| Formula | Space group | System | Functional | Remark | Result |
|---|---|---|---|---|---|
| Ta2TiNi6Al3 | Immm | - | DFT-r2SCAN | - | cell volume per atom 13 Å3/atom |
| Ca3Cd2As4 | C2/m | - | DFT-HSE06 | - | cell volume per atom 24 Å3/atom |
| BeBrF | P21/c | - | r2SCAN+rVV10 | - | distance between the nearest beryllium and fluorine atoms 1.53 Å; distance between the nearest beryllium and bromine atoms 2.20 Å |
| hexagonal HfCuSn | P6_3mc | - | DFT-r2SCAN | - | plasma frequency 3.2 eV; square root of the mean-square Fermi velocity 0.49 ×10⁶ m/s; logarithmic average phonon frequency ω_log 12 meV; root-mean-square phonon energy ħω_2 weighted by electron–phonon coupling 14 meV; Eliashberg function moment 2∫ω α²F(ω) dω 56 meV²; λ-weighted median phonon energy 12 meV |
| orthorhombic ordered Hf1.5Zr1.5Sn | Pmmm | - | DFT-r2SCAN | - | density of states at the Fermi level with spin-orbit coupling 0.82 per eV per atom |
| C12H14N4O2 | P21/c | - | r2SCAN+rVV10 | - | n(C 2p) per atom summed over filled states 2.7; centre of gravity of the occupied C 2p states with respect to the top of the valence band -5.60 eV; n(H 1s) per atom summed over filled states 0.6; centre of gravity of the occupied H 1s states with respect to the top of the valence band -5.91 eV; n(O 2p) per atom summed over filled states 4.6; centre of gravity of the occupied O 2p states with respect to the top of the valence band -3.89 eV |
| rhombohedral Mg4Ag2Ga | R-3m | - | DFT-r2SCAN | - | bare intraband plasma frequency ħω_p 6.51 eV; smallest principal value of unscreened ħω_p 6.09 eV; lowest plasmon energy 10.42 eV; plasmonic figure of merit −ε′/ε″ at 633 nm 1.2; absorptance averaged over the solar spectrum in the opaque limit 21 %; luminous transmittance T_lum for a 10 nm thin film 19 % |
| TlAl(CO3)2 | R-3 | (0001) surface | DFT-r2SCAN | - | VBM depth below vacuum 6.0 eV |
| triclinic Gd2SiO4(CO3) | P-1 | - | DFT-r2SCAN | - | enthalpy of formation -3.1 eV per atom |
| tetragonal Mn2InSn | P4/mmm | - | DFT-PBEsol | not the ground state | enthalpy of formation 0.3 eV per atom |
| monoclinic Ca8MgCu2 | C2/m | - | DFT-r2SCAN | - | mean Bader basin volume V_Bader of Ca 21.6 Å³; mean Bader basin volume V_Bader of Mg 73.9 Å³; mean Bader basin volume V_Bader of Cu 60.0 Å³ |
| CdHgAsBr | Pmma | sheet, 1 layer | PET-MAD-S 1.6+D3(BJ) (machine-learned potential) | - | cleavage energy 0.4 J/m2 |
| Cd2TeS | P-4m2 | - | DFT-r2SCAN | - | n_o 2.587; refractive index for polarisation parallel to the c-axis 2.573 |
| monoclinic Li2O2 | C2/m | holes | r2SCAN + SOC | - | maximum power factor per unit relaxation time (PF/τ) at 300 K 13 ×10¹⁰ W/(m K² s); maximum power factor per unit relaxation time (PF/τ) at 600 K 43 ×10¹⁰ W/(m K² s); maximum power factor per unit relaxation time (PF/τ) at 900 K 64 ×10¹⁰ W/(m K² s) |
| rhombohedral B2O3 | R-3 | - | optB86b-vdW | - | interlayer sliding barrier 1.93 meV Å⁻² |
| orthorhombic BaTm2O4 | Pnma | - | DFT-r2SCAN | - | root-mean-square displacement of barium atoms along a at 298 K 0.073 Å; r.m.s. amplitude of vibration of barium parallel to the b axis at 298 K 0.073 Å; r.m.s. amplitude of thermal vibration of Ba along the c-axis at T = 298 K 0.082 Å; root-mean-square displacement of thulium atoms along a at 298 K 0.065 Å; r.m.s. amplitude of vibration of thulium parallel to the b axis at 298 K 0.060 Å; r.m.s. amplitude of thermal vibration of Tm along the c-axis at T = 298 K 0.063 Å |